First-principles data

When CuPt-ordered Ga0.5Al0.5As in R3m, rhombohedral is calculated with PET-OMAD-S+D3(BJ) (machine-learned potential), the conventional cell volume (hexagonal axes, 12 atoms) is 265.7 Å³.
When monoclinic CdAlInS2Te2 in C2, monoclinic is calculated with PBEsol+D3(BJ), the cell volume is 381.8 Å³, the number of atoms in the cell is 14 and the volume per atom is 27.27 Å³.
When cubic Li2PtIn in F-43m, cubic is calculated with DFT (LDA), the unit cell volume is 239.2 Å³, the number of formula units Z is 4 and the volume per atom is 14.95 Å³.
We ran PET-OMat-S (machine-learned potential) on rhombohedral RbBiSTe in R3m, rhombohedral and found that its cell volume (hexagonal axes) is 413.7 Å³ and its number of atoms in the cell is 12.